Formula, Symmetry, Theory, Remark, Calculated band gap including spin-orbit coupling [eV]
Pd5Au2Ga, I4/mmm, r²SCAN, -, 0.00
triclinic BaHf15O31, P1, HSE, -, 4.91
triclinic Hf7O16Si, P1, HSE, -, 6.09
RaPtH3, C2/c, HSE, -, 0.00
trigonal Bi2Sn2Te5, P-3m1, HSE, -, 0.00
tetragonal IrNiSn4, P4/mmm, r²SCAN, -, 0.00
TiMnSn, P63/mmc, r²SCAN, -, 0.00
orthorhombic Pr2SnZn5, Cmcm, r²SCAN, 4f levels left out, 0.00
orthorhombic Ca2InPt, Amm2, r²SCAN, -, 0.00
rhombohedral CsMo6Te7, R-3, HSE, -, 0.00
tetragonal Au5Ba2Si2, P4/mmm, r²SCAN, -, 0.00
cubic MgSnSr2, Fm-3m, HSE, -, 0.00